Calculated properties

| compound | theory | exciton radius in the hydrogenic Wannier-Mott model [angstrom] | exciton binding energy E_b (Wannier–Mott model) [eV] |
|---|---|---|---|
| trigonal cesium bismuth bromide | the Wannier-Mott model (on r2SCAN's masses and permittivity) | 6.7 | 0.274 |